Task: estimate the HSE06 result for ScHf4TaO12 [No. 18].
Answer: magnetic moment 0.00 μB per formula unit

Q: What does r2SCAN+U+rVV10 give for Bi2NiMnO6 [C2/c]?
A: The magnetic moment is 5.0 μB per formula unit.

Task: estimate the r2SCAN+rVV10 result for CuAuGa2Te2Se2 [No. 5].
Answer: magnetic moment 0.00 μB per formula unit

Q: What does r²SCAN give for Hf4Os5Si [No. 123]?
A: The magnetic moment is 0.00 μB per formula unit.